Computed values

r2SCAN+U+rVV10 predicts that CoCl2·H2O in Pna21 has an energy of formation of -1.1 eV/atom. Experimentally, CoCl2(H2O)1 (phase not stated) has a formation enthalpy of -147 kcal/mol, or -1.06 eV/atom (298.15 K). DFT-PBEsol gives La9Mn2Sn3 in P-3m1 an energy of formation of -0.4 eV/atom. r2SCAN+rVV10 predicts that RbAmGeS4 in P21 has an energy of formation of -1.3 eV/atom. DFT-PBEsol gives Mg2NCl in R-3m an energy of formation of -1.2 eV/atom. r2SCAN+SOC predicts that Zr4N3 in R-3m (remark: doubtful: it includes the strain energy of another functional's geometry) has an energy of formation of -1.7 eV/atom. DFT-r2SCAN gives Nd3Ni4As4 in Immm an energy of formation of -1.0 eV/atom. DFT-r2SCAN predicts that CsRb2K3F6 in C2/m has an energy of formation of -2.9 eV/atom. DFT-r2SCAN predicts that NaLi3SiO4 in I41/a has an energy of formation of -2.5 eV/atom. DFT-r2SCAN predicts that MgHfNi2 in P4/mmm has an energy of formation of -0.3 eV/atom. DFT-HSE06 predicts that HgIn2SeTe3 in P1 has an energy of formation of -0.5 eV/atom. DFT-r2SCAN gives YAu3P in P4mm an energy of formation of -0.6 eV/atom. r2SCAN+U predicts that SrCa7Mn7TiO21 in P1 has an energy of formation of -2.7 eV/atom. PET-MAD-S 1.6+D3(BJ) (machine-learned potential) predicts that ZnAt2 in P-3m1 has an energy of formation of -0.6 eV/atom. DFT-HSE06 gives Hf3NbSe7Te in P3m1 (remark: doubtful: it includes the strain energy of another functional's geometry) an energy of formation of -1.3 eV/atom. DFT-r2SCAN predicts that Y12Pd6Sn in Im-3 has an energy of formation of -0.7 eV/atom. MACE-MPA-0 (machine-learned potential) gives CaPdRuSi2 in I-4m2 an energy of formation of -0.8 eV/atom.